Formula & Space group & Functional & Unit cell volume [Å³] & Number of formula units Z & Volume per atom [Å³] \\
\hline
CdHgSe$_{2}$ & P4/mmm & DFT-r2SCAN & 93.27 & 1 & 23.32 \\